Compound; Space group; Method; Result; expt.
C6H20N6O8Pt; P-1; DFT-HSE06; "calculated min. direct gap 4.77 eV; calculated band gap with SOC 4.70 eV; calculated SOC-corrected minimum direct gap 4.70 eV"; -
CuFeV4O12; C2; r2SCAN+U; calculated min. direct gap 0.45 eV; -
B1 NaF; -; DFT-HSE06; calculated min. direct gap 8.42 eV; band gap 11.6 eV (NaCl structure)
Li2MnAsO7C; P2_1/m; DFT-HSE06; calculated min. direct gap 3.08 eV; -